First-principles data

Calculations on Se$_\text{Te}$ in LaGaTe$_2$ (space group No. 11) (2e site at (0.7, 0.25, 0.42), most favorable growth conditions for the defect) with r2SCAN+rVV10 with HSE06 band edges yield a formation energy with Fermi level at valence band top (charge 0) of 0.31 eV.
With r2SCAN with HSE06 band edges, we obtain for S$_\text{P}$ in MgP$_2$ (space group No. 96) (Wyckoff position 8b at (0.02, 0.02, 0.63), most favourable chemical potential limit for the defect) a formation energy with Fermi level at valence band top (charge +1) of 0.96 eV, a formation energy with Fermi level at valence band top (charge 0) of 2.35 eV and a formation energy with Fermi level at valence band top (charge -1) of 3.82 eV.
Calculations on Zn$_\text{Ga}$ in In$_2$GaF$_5$ (space group No. 15) (in the growth limit that most favours this defect) with r2SCAN+rVV10 with HSE06 band edges (remark: further charges may be stable) yield a formation energy with Fermi level at valence band top (charge 0) of 0.86 eV and a formation energy with Fermi level at valence band top (charge -1) of 1.90 eV.
Calculations on In on Cu's site in chalcopyrite CuInSe2 (space group I-42d) (in the growth that favours it most) with r2SCAN with HSE06 band edges (remark: further charges may be stable) yield a formation energy with Fermi level at valence band top (charge +2) of -0.50 eV, a formation energy with Fermi level at valence band top (charge +1) of 0.24 eV and a formation energy with Fermi level at valence band top (charge 0) of 0.99 eV.
Calculations on O$_\text{i}$ in calcium diselenite (space group No. 61) (in the growth limit that most favours this defect) with r2SCAN with HSE06 band edges yield a formation energy with Fermi level at valence band top (charge +2) of 1.85 eV, a formation energy with Fermi level at valence band top (charge +1) of 1.84 eV, a formation energy with Fermi level at valence band top (charge 0) of 2.82 eV, a formation energy with Fermi level at valence band top (charge -1) of 3.94 eV and a formation energy with Fermi level at valence band top (charge -2) of 6.42 eV.
Calculations on Ni$_\text{Al}$ in La$_3$BeAlS$_7$ (space group No. 173) (in the growth limit that most favours this defect) with r2SCAN with HSE06 band edges yield a formation energy with Fermi level at valence band top (charge +1) of 0.01 eV, a formation energy with Fermi level at valence band top (charge 0) of 0.38 eV, a formation energy with Fermi level at valence band top (charge -1) of 0.86 eV, a formation energy with Fermi level at valence band top (charge -2) of 3.12 eV and a formation energy with Fermi level at valence band top (charge -3) of 5.14 eV.
Calculations on N$_\text{Te}$ in Cu$_6$NbVTe$_8$ (space group No. 111) (4n site at (0.25, 0.25, 0.37), growth conditions most favorable to the defect) with r2SCAN+rVV10 with HSE06 band edges yield a formation energy with Fermi level at valence band top (charge 0) of 2.65 eV and a formation energy with Fermi level at valence band top (charge -1) of 2.75 eV.
Calculations on Mg on Cd's site in CdO (space group Fm-3m) (in the growth that favours it most) with r2SCAN with HSE06 band edges yield a formation energy with Fermi level at valence band top (charge +2) of 0.88 eV.
With r2SCAN with HSE06 band edges, we obtain for a vanadium-on-Ca substitution in CaAs$_2$O$_6$ (space group No. 162) (in the growth limit that most favours this defect) (remark: further charges may be stable) a formation energy with Fermi level at valence band top (charge +3) of -5.07 eV, a formation energy with Fermi level at valence band top (charge +2) of -3.40 eV, a formation energy with Fermi level at valence band top (charge +1) of -1.34 eV and a formation energy with Fermi level at valence band top (charge 0) of 1.78 eV.
Calculations on Fe$_\text{Sn}$ in Cu$_6$SnWSe$_8$ (space group No. 216) (in the growth limit that most favours this defect) with r2SCAN with HSE06 band edges (remark: further charges may be stable) yield a formation energy with Fermi level at valence band top (charge 0) of 0.54 eV and a formation energy with Fermi level at valence band top (charge -1) of 0.80 eV.
Calculations on K$_\text{Ba}$ in Ba$_2$MgAs$_2$ (space group No. 36) (Wyckoff 4a (0, 0.2, 0.33), at the chemical potential limit that most favors the defect) with r2SCAN+rVV10 with HSE06 band edges yield a formation energy with Fermi level at valence band top (charge +1) of 1.93 eV, a formation energy with Fermi level at valence band top (charge 0) of 1.28 eV and a formation energy with Fermi level at valence band top (charge -1) of 1.31 eV.
Calculations on Pb on Bi's site in tetradymite-type Bi2Te2Se (space group R-3m) (in the growth that favours it most) with r2SCAN+rVV10 with HSE06 band edges yield a formation energy with Fermi level at valence band top (charge 0) of 0.55 eV and a formation energy with Fermi level at valence band top (charge -1) of 0.55 eV.